Computed values

rock-salt SrTe, Te interstitial, at the allowed chemical potentials that minimize its formation energy / r2SCAN+rVV10 with HSE06 band edges / formation energy E$_f$ of the defect with charge +2 for a Fermi level at the top of the valence band 1.83 eV / formation energy E$_f$ of the defect with charge +1 for a Fermi level at the top of the valence band 1.80 eV / formation energy E$_f$ of the defect with charge 0 for a Fermi level at the top of the valence band 2.12 eV / formation energy E$_f$ of the defect with charge -1 for a Fermi level at the top of the valence band 5.03 eV / formation energy E$_f$ of the defect with charge -2 for a Fermi level at the top of the valence band 7.60 eV
tetragonal CdZnTe$_2$(112) [zincblende (110)] grown on chalcopyrite AgInTe$_2$(110), coincidence cell 2 / r2SCAN+rVV10 (remark: not checked against measurements) / hole barrier from CdZnTe$_2$ into AgInTe$_2$ -0.22 eV / electron barrier from AgInTe$_2$ into CdZnTe$_2$ 0.51 eV
InGa$_4$P$_4$Sb (R3m), +4.5% shear, axes [11$\bar{2}$0] and [1$\bar{1}$00] / r²SCAN / frequency of the lowest Γ-point optical mode (negative values denote imaginary frequencies) 39.17 1/cm
Y$_3$AgIn$_2$ (P4/mmm) / r²SCAN / single-crystal elastic constant C11 91.5 GPa / single-crystal elastic constant C12 47.1 GPa / single-crystal elastic constant C13 55.2 GPa / single-crystal elastic constant C33 91.3 GPa / single-crystal elastic constant C44 45.0 GPa / single-crystal elastic constant C66 42.1 GPa